Simulation summary

We ran PET-MAD-S 1.6 (machine-learned potential) on In₃Al₂P₅ (indium aluminum phosphide) (R3m, No. 160) and found that its volume of the conventional unit cell (hexagonal axes, 30 atoms) is 706.8 Å³.
When K3NbO2S2 (Fmm2) is calculated with DFT-r2SCAN, the volume of the conventional unit cell (32 atoms) is 859.9 Å³.
We ran DFT-PBE on Sr₂TiRuS₆ (strontium titanium ruthenium sulfide) (I4/m, No. 87) and found that its volume of the conventional unit cell (Z = 2) is 409.3 Å³ and its volume per atom is 20.47 Å³.
We ran DFT-HSE06 on Ir₂CoNiRh₂Al₈ (Imm2, No. 44) and found that its volume of the conventional unit cell (28 atoms) is 394.5 Å³ and its volume per atom is 14.09 Å³.
We ran DFT-r2SCAN on BaCaW2O8 (I-4) and found that its volume of the conventional unit cell (24 atoms) is 360.1 Å³.
We ran r²SCAN+rVV10 on InBiO₄ (indium bismuth oxide) (Cmmm, No. 65) and found that its volume of the conventional unit cell (Z = 2) is 158.9 Å³.
When intermetallic La₃Rh₂ (R3̄, No. 148) is calculated with DFT-r2SCAN, the volume of the conventional unit cell (hexagonal axes, Z = 9) is 1191 Å³.
We ran DFT-r2SCAN on cubic perovskite BaNpO₃ and found that its volume of the conventional unit cell (5 atoms) is 87.15 Å³.
When LuAlGa₂O₆ (lutetium aluminum gallium oxide) (Cm, No. 8) is calculated with MACE-MPA-0+D3(BJ) (machine-learned potential), the volume of the conventional unit cell is 226.6 Å³ and the number of formula units Z is 2.
When aurous iodide (P4₂/ncm, No. 138) is calculated with DFT-HSE06, the volume of the conventional unit cell (8 atoms) is 323.3 Å³ and the volume per atom is 40.41 Å³.
When metallic silver is calculated with DFT-PBE, the volume of the conventional unit cell is 71.24 Å³ and the number of atoms in the cell is 4.
When YScP (yttrium scandium phosphide) (I4/mmm, No. 139) is calculated with DFT-PBEsol, the volume of the conventional unit cell (12 atoms) is 241.9 Å³.
We ran r²SCAN+rVV10 on K₄CdZnS₄ (potassium cadmium zinc sulfide) (I222, No. 23) and found that its volume of the conventional unit cell is 540.8 Å³ and its number of atoms in the cell is 20.
We ran HSE06+D3 on zinc-blende mercury(II) sulfide and found that its volume of the conventional unit cell (Z = 4) is 199.4 Å³.
We ran DFT-r2SCAN on intermetallic LaAg₂Al₂ (P4/nmm, No. 129) and found that its volume of the conventional unit cell (10 atoms) is 213.5 Å³.
We ran DFT-PBEsol on Mg₂PbSnTe₄ (magnesium lead tin telluride) (Pmm2, No. 25) and found that its volume of the conventional unit cell is 234.2 Å³ and its number of formula units Z is 1.
We ran vdW-DF2 on orthorhombic YF3 (Pnma) and found that its volume of the conventional unit cell is 205.9 Å³, its number of atoms in the cell is 16 and its volume per atom is 12.87 Å³.
When intermetallic WCo₃ (P6̄m2, No. 187) is calculated with PET-OMat-S (machine-learned potential), the volume of the conventional unit cell (4 atoms) is 49.40 Å³.
When RbKAuAs (rubidium potassium gold arsenide) (Pbcm, No. 57) is calculated with r²SCAN+rVV10, the volume of the conventional unit cell (16 atoms) is 483.0 Å³ and the volume per atom is 30.19 Å³.
We ran MACE-MPA-0 (machine-learned potential) on intermetallic Cu₂PtNi (R3m, No. 160) and found that its volume of the conventional unit cell (hexagonal axes) is 155.1 Å³, its number of atoms in the cell is 12 and its volume per atom is 12.93 Å³.
When Ba₂Mn₂CuGaP₄ (P4̄m2, No. 115) is calculated with DFT-r2SCAN, the volume of the conventional unit cell (10 atoms) is 208.6 Å³.
We ran DFT-r2SCAN on NiB (Pbca) and found that its volume of the conventional unit cell (16 atoms) is 128.6 Å³.
We ran DFT-r2SCAN on Mg2Pt4Si (P4/mmm) and found that its volume of the conventional unit cell is 108.6 Å³ and its number of formula units Z is 1.
When ZrTc₂Sb (zirconium technetium antimonide) (Fm3̄m, No. 225) is calculated with DFT-r2SCAN, the volume of the conventional unit cell (Z = 4) is 272.5 Å³ and the volume per atom is 17.03 Å³.
We ran DFT-r2SCAN on ScIn₃N₄ (scandium indium nitride) (Pm3̄m, No. 221) and found that its volume of the conventional unit cell is 99.28 Å³, its number of formula units Z is 1 and its volume per atom is 12.41 Å³.
When Be₂GeSiP₄ (I4̄, No. 82) is calculated with DFT-r2SCAN, the volume of the conventional unit cell is 273.3 Å³ and the number of formula units Z is 2.
When VS2 (P42/mnm) is calculated with MACE-MPA-0 (machine-learned potential), the volume of the conventional unit cell is 103.0 Å³ and the number of atoms in the cell is 6.
We ran vdW-DF-cx on intermetallic FeIr₂Zn (P4/mmm, No. 123) (remark: not the ground state) and found that its volume of the conventional unit cell is 52.65 Å³ and its number of formula units Z is 1.
We ran r²SCAN+U on CaLaFeWO₆ (P1, No. 1) and found that its volume of the conventional unit cell (20 atoms) is 249.8 Å³.
When Sb2As (C2/m) is calculated with r²SCAN+rVV10, the volume of the conventional unit cell (Z = 4) is 317.0 Å³ and the volume per atom is 26.42 Å³.
We ran SevenNet-0 (machine-learned potential) on Sc3Ge (Pm-3m) and found that its volume of the conventional unit cell (Z = 1) is 82.60 Å³ and its volume per atom is 20.65 Å³.
When Y2MgGeO6 (Pmc21) is calculated with DFT-r2SCAN, the volume of the conventional unit cell (20 atoms) is 250.4 Å³ and the volume per atom is 12.52 Å³.